First-principles data

- CrSCl in I4₁md, #109: DFT (PBE) magnetic moment 3.0 μB per formula unit
- Ag3CuCl4 in Pmn21: r2SCAN+rVV10 magnetic moment per formula unit 0.00 μB
- Li₃MnPu₂S₆ in C2/m, #12: r2SCAN meta-GGA net moment 4.00 μB/formula unit
- Hf₂MnRu in P4/mmm, #123: r2SCAN meta-GGA total spin moment 1.8 μB/formula unit
- Ti₃RhCo₄Ir₄ in P2/m, #10: DFT-LDA (remark: another spin order may be lower) total magnetic moment per formula unit 0.92 μB
- La2ThSnTe3 in Cc: r2SCAN+rVV10 total magnetic moment per formula unit 0.00 μB
- Hf₂Ag in I4/mmm, #139: r2SCAN+rVV10 magnetic moment per formula unit 0.00 μB
- hexagonal ZnIn₂S₄ in P3̄m1, #164: r2SCAN+rVV10 magnetic moment per formula unit 0.00 μB
- Cs₂Co₂O₅ in R3̄c, #167: r2SCAN meta-GGA magnetic moment 0.00 μB per formula unit
- La₂AgIn₃ in P3m1, #156: r2SCAN meta-GGA net magnetic moment 0.00 μB per formula unit
- TiSn₇O₁₆ in Cmmm, #65: r2SCAN meta-GGA magnetic moment 0.00 μB/formula unit
- K₂Sn₂O₃ in I2₁3, #199: HSE06 hybrid DFT total magnetic moment per formula unit 0.00 μB
- PtFeCo3Ni3 in P4mm: DFT-LDA (remark: another spin order may be lower) magnetic moment 9.94 μB per formula unit
- CsCrCl₃ in Cmcm, #63: HSE06 hybrid DFT total magnetic moment per formula unit 0.00 μB
- IrO2 in Pnma: r2SCAN meta-GGA total magnetic moment per formula unit 0.00 μB
- MnScTiO₄ in C2/m, #12: r2SCAN+U+rVV10 magnetic moment per formula unit 0.00 μB
- La₃Mn₂C₃ in I4/mmm, #139: r2SCAN meta-GGA total magnetic moment 0.00 μB per formula unit
- SrTiTeO6 in P312: r2SCANh total magnetic moment 0.00 μB per formula unit
- AgAs₃ in I4̄2d, #122: r2SCAN+rVV10 magnetic moment per formula unit 0.00 μB
- L12 Fe₃Ni: DFT (PBEsol) total magnetic moment per formula unit 6.04 μB
- L12 YPd₃: r2SCAN+rVV10 total spin moment 0.00 μB/formula unit
- CaCoGe₂ in P2₁/m, #11: r2SCAN meta-GGA total magnetic moment per formula unit 0.00 μB
- NaYS₄ in P4/nbm, #125: r2SCAN+rVV10 total magnetic moment per formula unit 0.00 μB
- TiW3 in Fm-3m: r2SCAN meta-GGA net magnetic moment 0.00 μB per formula unit